DFT results

- Y2MgCu2 (Cmmm): r²SCAN elastic shear modulus 19.5 GPa, modulus of elasticity 52.7 GPa, Poisson ratio (ν) 0.35, mass density 4.99 g/cm^3, K 57.9 GPa, universal elastic anisotropy (A_U) 3.2
- lead nickelate (#161): r²SCAN elastic shear modulus 67 GPa, modulus of elasticity 174 GPa
- K₂BaPbBi₂ (#26): r²SCAN+rVV10 elastic shear modulus 8.9 GPa, modulus of elasticity 23.5 GPa, Poisson ratio (ν) 0.32, mass density 5.83 g/cm^3, K 21.7 GPa, universal elastic anisotropy (A_U) 0.96
- NiIrP (#216): r²SCAN elastic shear modulus 68.6 GPa, modulus of elasticity 189 GPa, Poisson ratio (ν) 0.37, mass density 12 g/cm^3, K 251 GPa, universal elastic anisotropy (A_U) 0.00
- Rh3P2 (P-4m2): r²SCAN elastic shear modulus 65.7 GPa, modulus of elasticity 179 GPa, Poisson ratio (ν) 0.37, mass density 8.87 g/cm^3, K 216 GPa, universal elastic anisotropy (A_U) 0.20
- Nb₃As₂Te (#187): r²SCAN elastic shear modulus 94 GPa, modulus of elasticity 235 GPa
- CdGe₂I₆ (#148): r²SCAN+rVV10 elastic shear modulus 10 GPa, modulus of elasticity 24 GPa
- MgNi4O8 (R3m): r²SCAN+U elastic shear modulus 61 GPa, modulus of elasticity 160 GPa
- zinc peroxide (#205): r²SCAN elastic shear modulus 72 GPa, modulus of elasticity 188 GPa
- NbVPt₂ (#123): r²SCAN elastic shear modulus 136 GPa, modulus of elasticity 347 GPa, Poisson ratio (ν) 0.27, mass density 14.7 g/cm^3, K 256 GPa, universal elastic anisotropy (A_U) 0.83
- laurionite-type lead hydroxybromide: r²SCAN elastic shear modulus 11.9 GPa, modulus of elasticity 31.7 GPa, Poisson ratio (ν) 0.33, mass density 6.55 g/cm^3, K 30.1 GPa, universal elastic anisotropy (A_U) 0.18 [expt.: density 6.721 g/cm³ (rhombic (laurionite-type, bromolaurionite), single crystal, 292 K, printed as specific gravity)]
- Zr₃Pt₃Sb₄ (#220): r²SCAN elastic shear modulus 53 GPa, modulus of elasticity 141 GPa
- AgMnCr₄Se₈ (#216): r²SCAN elastic shear modulus 21.2 GPa, modulus of elasticity 58.0 GPa, Poisson ratio (ν) 0.37, mass density 5.49 g/cm^3, K 72.9 GPa, universal elastic anisotropy (A_U) 0.12
- Y₄SiSb₂ (#122): r²SCAN+rVV10 elastic shear modulus 38.9 GPa, modulus of elasticity 98.5 GPa, Poisson ratio (ν) 0.27, mass density 5.61 g/cm^3, K 70.4 GPa, universal elastic anisotropy (A_U) 0.41
- CaAu₄Al₂ (#139): r²SCAN elastic shear modulus 29.8 GPa, modulus of elasticity 82.2 GPa, Poisson ratio (ν) 0.38, mass density 11.5 g/cm^3, K 115 GPa, universal elastic anisotropy (A_U) 1.4
- CoGaAl₂ (#63): r²SCAN elastic shear modulus 70.7 GPa, modulus of elasticity 177 GPa, Poisson ratio (ν) 0.25, mass density 5.48 g/cm^3, K 117 GPa, universal elastic anisotropy (A_U) 0.68
- Cs₈CrO₅(N₃)₃F (#1): r²SCAN+rVV10 elastic shear modulus 6 GPa, modulus of elasticity 16 GPa